DFT results

| crystal | space group | system | functional | remark | result |
|---|---|---|---|---|---|
| YScN2 | Pmmn | -0.75% isotropic strain within the (001) plane | PET-OMat-S+D3(BJ) (machine-learned potential) | without LO-TO splitting | ω_max(Γ) 584 cm^-1 |
| GaVO4 | I-4 | - | r2SCAN | signs depend on the cell's orientation | electronic contribution to the electro-optic coefficient r13 -1.09 pm/V; electronic contribution to the electro-optic coefficient r41 -1.18 pm/V; electronic contribution to the electro-optic coefficient r63 -1.20 pm/V; electronic contribution to the electro-optic coefficient r51 -1.07 pm/V |
| AgCu5Sn2 | Amm2 | - | MACE-MPA-0 (machine-learned potential) | - | VRH shear modulus G 27.18 GPa; E_Hill 74.46 GPa; Poisson's ratio νH in the Hill approximation 0.370; polycrystalline longitudinal elastic wave velocity vl 3.830 km/s; vt (polycrystal) 1.741 km/s; Debye temperature from elastic wave velocities 235.1 K |
| zircon-type ZrSiO4 | - | aluminum incorporated on the silicon sublattice paired with nitrogen incorporated on the oxygen sublattice (Al_Si–N_O) | r2SCAN | - | E_bind for (Al_Si–N_O)′ formed from Al_Si′ + N_O^× (> 0 is attractive) -0.26 eV; E_bind for (Al_Si–N_O)′′ formed from Al_Si′ + N_O′ (> 0 is attractive) -0.88 eV |
| FeRh4Zn2Ga | P4/mmm | - | r2SCAN | - | iron 3d density of states at the Fermi energy per eV per iron atom 0.27; rhodium 4d density of states at the Fermi energy per eV per rhodium atom 0.46; zinc 3d density of states at the Fermi energy per eV per zinc atom 0.012; gallium 4s density of states at the Fermi energy per eV per gallium atom 0.028; gallium 4p density of states at the Fermi energy per eV per gallium atom 0.12 |
| Ag2SbGaTe4 | Ama2 | - | PBEsol | - | ΔE relative to the Fmm2 configuration 20.13 meV atom⁻¹ |
| Y0.65Sr0.3Al0.05O1.35 glass | - | - | r2SCAN with HSE06's shift | a learned potential made the glass | computed optical band gap Eg from the Tauc plot 4.957 eV; index of refraction (n) for 633 nm light 1.921 |
| LiCaP | Pnma | - | r2SCAN | - | stiffness matrix element C44 53.8 GPa; stiffness matrix element C55 37.5 GPa; stiffness matrix element C66 49.0 GPa |
| KPrTe4 | P4/nbm | - | r2SCAN and r2SCAN+rVV10 | - | highest polar LO phonon frequency 174 cm^-1 |
| CaRhIn6 | P4/mmm | - | r2SCAN | - | mean atoms-in-molecules (AIM) basin volume for Ca 17.2 Å³; mean atoms-in-molecules (AIM) basin volume for Rh 22.0 Å³; mean atoms-in-molecules (AIM) basin volume for In 26.7 Å³ |
| MgSn(BO3)2 | R-3 | - | r2SCAN+rVV10 | - | lattice thermal conductivity along the most conductive direction at room temperature (BTE, r2SCAN) 19.26 W/m-K |
| NaHf2(AsO4)3 | R-3c | interstitial H, in the growth that favours it most | r2SCAN with HSE06 band edges | - | formation energy at the VBM for charge state +1 -2.13 eV; formation energy at the VBM for charge state 0 1.95 eV; formation energy at the VBM for charge state -1 5.07 eV |
| Y4SbAs2Te | P2/m | - | r2SCAN+rVV10 | - | interband contribution to ε2 at 0.5 eV 2.5; interband contribution to ε2 at 0.75 eV 0.58; interband contribution to ε2 at 1 eV 0.57; interband contribution to ε2 at 1.25 eV 2.4; interband contribution to ε2 at 1.5 eV 5.3; interband contribution to ε2 at 2 eV 7.0 |
| Ti2Au2In | P4/mbm | - | r2SCAN | - | DOS at the Fermi level (SOC included) 0.39 per eV per atom |
| RbCeScCl6 | C2/c | - | r2SCAN+U | - | effective electron mass in the a direction 17 m₀; me*[010] 36 m₀ |
| SrPdGe2Si(100) slab | I4mm | SrPdGe2Si-terminated, with SrPdGe2Si beneath | r2SCAN | - | tensile surface stress τ averaged over in-plane directions 1.2 N/m |